DFT results

| formula | symmetry | functional | result |
|---|---|---|---|
| Ba2LaSbO6 | R-3 | r²SCAN | cell volume V (hexagonal axes, 30 atoms) 484.8 Å³ |
| Fe2Ir | #139 | r²SCAN | cell volume (Z = 2) 77.82 Å³ |